DFT results

| formula | symmetry | case | theory | remark | result |
|---|---|---|---|---|---|
| CaGeS2 | #26 | - | r2SCAN meta-GGA | - | average on-site force constant of Ca 70 N/m; average on-site force constant of Ge 115 N/m; average on-site force constant of S 98 N/m |
| CsNaB10O14(OH)4 | #7 | - | HSE06 hybrid DFT | - | calculated direct band gap 7.69 eV |
| Ni4Zn3Ge | #139 | - | r2SCAN meta-GGA | - | shortest Ni–Ge bond length 2.47 Å; shortest Ni–Zn bond length 2.47 Å |
| Ba3Si5 | #189 | - | mBEEF | - | formation energy per atom -0.39 eV atom⁻¹ |
| CdGaAsS | #31 | - | r2SCAN+rVV10 | - | energy relative to competing phases 17 meV per atom; cohesive energy of the solid 3.22 eV atom⁻¹ |
| Lu8Hf3Se18 | Cm | - | r2SCAN+D4 | - | incompressibility 39 GPa |
| Sr2MnTiO6 | #123 | - | r2SCAN meta-GGA | - | Néel point 110 K; magnetic transition temperature from mean-field theory (MFT) 204 K; Weiss temperature -228 K; magnon energy bandwidth 36 meV; spin-wave velocity along the fastest direction 18 km s⁻¹; slowest spin-wave velocity vsw 9.8 km s⁻¹ |
| VFe2Pt3 | #123 | - | r2SCAN meta-GGA | - | shortest Fe–Pt bond length 2.68 Å; shortest V–Pt bond length 2.68 Å |
| silver aluminum diselenide | #84 | conduction-band electrons | HSE06 + SOC | - | peak τ-scaled power factor σS²/τ at 300 K under the constraint abs(S) ≥ 100 μV K⁻¹ 3.7 ×10¹⁰ W/(m K² s); peak τ-scaled power factor σS²/τ at 600 K under the constraint abs(S) ≥ 100 μV K⁻¹ 11 ×10¹⁰ W/(m K² s) |
| K5Pr4Si4O16F | I-4 | at 300 K | r2SCAN meta-GGA | - | a-axis lattice thermal conductivity of a single 100 nm grain 1.6 W m⁻¹ K⁻¹; lattice thermal conductivity along the b axis within a single 100 nm grain 1.6 W m⁻¹ K⁻¹; intragrain lattice thermal conductivity along c for a grain size of 100 nm 2.0 W m⁻¹ K⁻¹ |
| BiCuTeO6 | #7 | - | r2SCAN meta-GGA | - | size of the spin moment per copper atom with spin-orbit interaction included 0.68 μB |
| In4GaSn2 | #166 | - | r2SCAN meta-GGA | - | ε′(633 nm) -26; Im(ε) at 633 nm 21 |
| Ni4Ge3Si | #11 | - | r2SCAN meta-GGA | - | interband part of Im ε(ω) at a photon energy of 0.5 eV 29; interband part of Im ε(ω) at a photon energy of 0.75 eV 22; interband part of Im ε(ω) at a photon energy of 1 eV 16; interband part of Im ε(ω) at a photon energy of 1.25 eV 19; interband part of Im ε(ω) at a photon energy of 1.5 eV 21; interband part of Im ε(ω) at a photon energy of 2 eV 24 |
| glassy Ti0.43Nb0.36Ta0.21O2.285 | - | - | r2SCAN+rVV10 | a learned potential made the glass | amorphous limit of thermal conductivity (Cahill–Pohl) at 300 K 0.97 W m⁻¹ K⁻¹; high-temperature k_min from the Cahill model 1.1 W m⁻¹ K⁻¹; longitudinal wave velocity 5.16 km s⁻¹; transverse sound velocity 2.81 km s⁻¹ |
| CaIn2SnO6 | #146 | - | HSE06 hybrid DFT | - | calculated band-gap energy 3.36 eV |
| HfSi/H-terminated diamond(001) | - | - | r2SCAN meta-GGA | - | interface energy E_int 2.22 J m-2 |